First-principles data

- CaLa₃Ir [P1̄], Ir-193 Moessbauer spectrometry: r²SCAN isomeric shift of iridium referred to Ir metal 3.65 mm/s
- MnFeTe₄ [C2/m]: r2SCAN+rVV10 μ_Mn 3.62 Bohr magnetons
- NaMn₂Mo₂O₁₀H₃ [C2/m]: r2SCAN+U EFG tensor eigenvalue Vzz for Na 0.87 ×10²¹ V/m², EFG asymmetry parameter η at the Na site 0.32, unsigned quadrupole coupling constant (QCC) of Na 2.18 MHz, highest Na NQR frequency 1.11 MHz, EFG tensor eigenvalue Vzz for Mn -2.68 ×10²¹ V/m², EFG asymmetry parameter η at the Mn site 0.62
- BaAtF [P4/nmm]: r2SCAN+rVV10 in-plane (ab) hole effective mass 1.1 m_e, hole effective mass along the c axis 28 m_e